Computed values

Ni7Ir2Cu2 (P-1) by r2SCAN meta-GGA => net magnetization 0.6 Bohr magnetons per atom
orthorhombic V5FeRu6 (No. 65) by r2SCAN meta-GGA => net magnetization 0.1 Bohr magnetons per atom
monoclinic Rb2TeF7 (No. 15) by r2SCAN meta-GGA => net magnetization 0.0 Bohr magnetons per atom
monoclinic KNaRhO3 (No. 12) by r2SCAN meta-GGA => net magnetization 0.2 Bohr magnetons per atom
cubic BiGa15N16 (No. 229) by r2SCANh => net magnetization 0.0 Bohr magnetons per atom
orthorhombic Lu2HfO5 (No. 63) by PBE0 => net magnetization 0.0 Bohr magnetons per atom
tetragonal RuOs2O6 (No. 136) by r2SCAN meta-GGA => net magnetization 0.0 Bohr magnetons per atom
monoclinic Pu2C2I (No. 15) by r2SCAN meta-GGA => net magnetization 0.0 Bohr magnetons per atom
orthorhombic Sr2PbNiO5 (No. 36) by r2SCAN+U => net magnetization 0.0 Bohr magnetons per atom
rhombohedral K4CaPu3O8 (No. 166) by r2SCAN meta-GGA => net magnetization 0.9 Bohr magnetons per atom
orthorhombic MnRu5Al6 (No. 65) by r2SCAN meta-GGA => net magnetization 0.0 Bohr magnetons per atom
monoclinic Cs2LiNp2S6 (No. 12) by r2SCAN+rVV10 => net magnetization 0.5 Bohr magnetons per atom
orthorhombic Cs2Pd3Se4 (No. 69) by HSEsol => net magnetization 0.0 Bohr magnetons per atom
hexagonal KCo2In9 (No. 191) by r2SCAN meta-GGA => net magnetization 0.0 Bohr magnetons per atom
tetragonal TiMoPt6 (No. 123) by BLYP => net magnetization 0.2 Bohr magnetons per atom
Mn2Al5 (C2/m) by r2SCAN meta-GGA => net magnetization 0.0 Bohr magnetons per atom
TiMn2Ir3 (Cmmm) by r2SCAN meta-GGA => net magnetization 1.5 Bohr magnetons per atom
Dy3Al5O12 garnet by HSEsol (remark: 4f moments left out) => net magnetization 0.0 Bohr magnetons per atom
tetragonal CaMnAsH (No. 129) by HSE06 hybrid DFT => net magnetization 0.7 Bohr magnetons per atom
PbSe2 (P-3m1) by HSE06+D3 => net magnetization 0.0 Bohr magnetons per atom
monoclinic La4N3 (No. 12) by r2SCAN+rVV10 => net magnetization 0.1 Bohr magnetons per atom
Y3Ir2Au (P4/mmm) by r2SCAN meta-GGA => net magnetization 0.0 Bohr magnetons per atom
triclinic MgNb4O10 (No. 1) by r2SCAN meta-GGA => net magnetization 0.0 Bohr magnetons per atom
CrNbO4 (I41md) by r2SCAN+U => net magnetization 0.0 Bohr magnetons per atom
rhombohedral CdCN2 (No. 166) by HSE06 hybrid DFT => net magnetization 0.0 Bohr magnetons per atom
tetragonal NiTa2O6 (No. 136) by r2SCAN+U => net magnetization 0.0 Bohr magnetons per atom
triclinic VMoCoAgZnSi (No. 1) by r2SCAN meta-GGA (remark: the magnetic order is undecided) => net magnetization 0.0 Bohr magnetons per atom
tetragonal Nb2CuSi2 (No. 127) by r2SCAN+rVV10 => net magnetization 0.0 Bohr magnetons per atom
tetragonal Ti12Zn3Ga (No. 123) by r2SCAN meta-GGA => net magnetization 0.0 Bohr magnetons per atom
orthorhombic Ca3PdAs2 (No. 62) by r2SCAN+rVV10 => net magnetization 0.0 Bohr magnetons per atom
monoclinic Na3NpF7 (No. 8) by r2SCAN meta-GGA => net magnetization 0.3 Bohr magnetons per atom
CrVO4-type PVO4, spins up-up-down-down by DFT-LDA => net magnetization 0.0 Bohr magnetons per atom